DFT results

When Pt2SSe (P-6m2) is calculated with PBE, the unit cell volume is 72.10 Å³ and the number of formula units Z is 1.

When hexagonal AuCu (P6/mmm) is calculated with SOGGA, the unit cell volume is 95.13 Å³, the number of atoms in the cell is 6 and the volume per atom is 15.85 Å³.

We ran MACE-MPA-0 (machine-learned potential) on rhombohedral As2Ba3O8 (R-3m) and found that its cell volume (hexagonal axes) is 637.6 Å³, its number of formula units Z is 3 and its volume per atom is 16.35 Å³.

We ran PBEsol on monoclinic Cd3K7O8Rb3 (Cm) and found that its unit cell volume is 841.7 Å³ and its number of atoms in the cell is 42.

We ran rev-vdW-DF2 on monoclinic AsAuS (P21) and found that its cell volume is 133.7 Å³ and its number of atoms in the cell is 6.

We ran PBE on orthorhombic silver tantalate (Cmcm) and found that its cell volume V (Z = 4) is 355.2 Å³ and its volume per atom is 17.76 Å³.

We ran r2SCAN+D3(BJ)-ATM on TiRu5Si4 (P4/mmm) and found that its volume of the conventional unit cell is 126.6 Å³, its number of atoms in the cell is 10 and its volume per atom is 12.66 Å³.

We ran PET-OMAD-S (machine-learned potential) on orthorhombic IrPtSi2 (Pmn21) and found that its volume of the conventional unit cell is 115.5 Å³, its number of formula units Z is 2 and its volume per atom is 14.44 Å³.

When monoclinic B2O5Ti (C2) is calculated with r2SCAN+rVV10, the cell volume (16 atoms) is 159.2 Å³.

When tetragonal BiHgSn (I4mm) is calculated with mBEEF (remark: doubtful: it relaxed to a cell whose proportions differ from the given one's by over 8%), the conventional cell volume is 164.8 Å³ and the number of atoms in the cell is 6.

We ran MACE-MPA-0 (machine-learned potential) on CrPd5Te (P4/mmm) and found that its cell volume is 120.0 Å³ and its number of atoms in the cell is 7.

When carbon dioxide phase III is calculated with MACE-MPA-0+D3(BJ) (machine-learned potential), the conventional cell volume (12 atoms) is 202.0 Å³.

We ran PBEsol on tetragonal Fe3NV (P4/mmm) (remark: doubtful) and found that its volume of the unit cell is 51.39 Å³ and its number of formula units Z is 1.

When orthorhombic F11YZr2 (Ibam) is calculated with r2SCAN, the volume of the conventional unit cell is 814.2 Å³ and the number of atoms in the cell is 56.

When tetragonal N4NbTa2Ti (I-4m2) is calculated with PET-OMAD-S (machine-learned potential), the volume of the unit cell (16 atoms) is 163.8 Å³ and the volume per atom is 10.24 Å³.

When K2ZnGe2O6 (C2221) is calculated with r2SCAN, the unit cell volume (Z = 4) is 676.7 Å³.

When orthorhombic Bi2CdSr2 (Cmc21) is calculated with r2SCAN, the conventional cell volume (Z = 4) is 715.0 Å³ and the volume per atom is 35.75 Å³.

We ran r2SCAN on cubic Ba3Bi4Zn3 (I-43d) and found that its unit cell volume (40 atoms) is 1248 Å³.

We ran r2SCAN on tetragonal Al4Au3La2Rh (P-4m2) and found that its unit cell volume (Z = 1) is 202.8 Å³.

We ran r2SCAN on orthorhombic AlLa2Ni2 (Cmmm) and found that its conventional cell volume is 217.8 Å³ and its number of formula units Z is 2.

When cubic AlHfIrMg (F-43m) is calculated with BLYP, the volume of the conventional unit cell is 281.4 Å³, the number of formula units Z is 4 and the volume per atom is 17.59 Å³.

We ran optPBE-vdW on cubic PbW3 (Pm-3n) and found that its cell volume is 142.1 Å³ and its number of formula units Z is 2.

When tetragonal MgNd2Ni2 (P4/mbm) is calculated with r2SCAN, the unit cell volume (Z = 2) is 216.9 Å³.

When Y2MnO2I4 (P-4m2) is calculated with r2SCAN+rVV10, the conventional cell volume (9 atoms) is 249.7 Å³.